We ran r2SCAN meta-GGA on ScF3 [R-3c] and found that its isochoric heat capacity (50 K) is 18.4 J/(mol K), its isochoric heat capacity (100 K) is 43.2 J/(mol K), its isochoric heat capacity (200 K) is 70.8 J/(mol K), its isochoric heat capacity (298 K) is 83.6 J/(mol K), its isochoric heat capacity (600 K) is 95.2 J/(mol K) and its isochoric heat capacity (1000 K) is 98.0 J/(mol K). In experiments on ScF3 (ReO3 type, Pm-3m), the heat capacity is 83.3 J/(mol K) (298 K).

We ran r2SCAN+rVV10 on amorphous SiO2-La2O3-TiO2 (22.9 mol% TiO2 and 14.3 mol% La2O3, balance SiO2) (remark: a learned potential made the glass) and found that its vibrational entropy at 300 K is 2.12 k_B per atom and its zero-point energy is 86.5 meV/atom.

We ran r2SCAN meta-GGA on Mg5Ag4Al [P4/mmm, No. 123] and found that its energy above hull is 33 meV/atom, its cohesive energy is 2.52 eV/atom, its states at Fermi level is 0.32 per eV per atom, its unenhanced Sommerfeld coefficient is 7.5 mJ/(mol K²) and its density is 5.29 g/cm³.

When Y2CoSn4 [Amm2, No. 38] is calculated with r2SCAN meta-GGA, the energy above hull is 50 meV/atom, the cohesive energy is 4.21 eV/atom, the states at Fermi level is 0.55 per eV per atom, the unenhanced Sommerfeld coefficient is 9.03 mJ/(mol K²), the density is 7.12 g/cm³ and the formation energy with spin-orbit coupling is -0.498 eV/atom.

We ran r2SCAN+rVV10 on Gd2AsIBr [P3m1, No. 156] and found that its energy above hull is 2 meV/atom, its cohesive energy is 4.72 eV/atom, its states at Fermi level is 0.35 per eV per atom, its unenhanced Sommerfeld coefficient is 4.10 mJ/(mol K²), its density is 6.50 g/cm³ and its formation energy with spin-orbit coupling is -1.804 eV/atom.

When Nb3Al5 [Cmmm, No. 65] is calculated with r2SCAN meta-GGA, the lowest optical phonon at the zone centre (negative if imaginary) is 126.3 cm⁻¹, the mean linear thermal expansion coefficient at 300 K is 8.097 10⁻⁶/K, the mean Grüneisen parameter at 300 K is 1.514, the heat capacity at constant pressure at 300 K is 182.16 J/(mol K) and the entropy at 298.15 K is 198.24 J/(mol K).

We ran r2SCAN meta-GGA on MgAg3Al2 [P4/mmm, No. 123] and found that its energy above hull is 56 meV/atom, its cohesive energy is 2.98 eV/atom, its states at Fermi level is 0.23 per eV per atom, its unenhanced Sommerfeld coefficient is 3.24 mJ/(mol K²) and its density is 6.66 g/cm³.

We ran r2SCAN meta-GGA on LaRh5SnP2 [P4/mmm, No. 123] and found that its energy above hull is 71 meV/atom, its cohesive energy is 5.43 eV/atom, its states at Fermi level is 0.40 per eV per atom, its unenhanced Sommerfeld coefficient is 8.55 mJ/(mol K²), its density is 8.38 g/cm³ and its formation energy with spin-orbit coupling is -0.847 eV/atom.